DFT results

crystal, space group, system, functional, result
K2(OH)Br, "P2_1/m, No. 11", Cl_O defect, r2SCAN with HSE06 band edges, transition level above valence band (+1/0) 3.40 eV; transition level below conduction band (+1/0) 1.77 eV; transition level above valence band (0/-1) 3.69 eV; transition level below conduction band (0/-1) 1.48 eV
magnesium dimolybdate, "P2_1/c, No. 14", -, hybrid DFT (HSE06), theoretical band gap 5.31 eV
LaNi3Zn9, C2/m, -, DFT (r2SCAN), "electrons per atom (filled shells, La 5d) 3.2; band centre from the Fermi level (filled shells, La 5d) -2.42 eV; electrons per atom (filled shells, La 4f) 0.2; band centre from the Fermi level (filled shells, La 4f) -2.02 eV; electrons per atom (filled shells, Ni 3d) 9.0; band centre from the Fermi level (filled shells, Ni 3d) -1.76 eV"
TaMo5, "Cmmm, No. 65", -, DFT (r2SCAN), interband ε2 (0.5 eV) 53; interband ε2 (0.75 eV) 27; interband ε2 (1 eV) 29; interband ε2 (1.25 eV) 33; interband ε2 (1.5 eV) 33; interband ε2 (2 eV) 28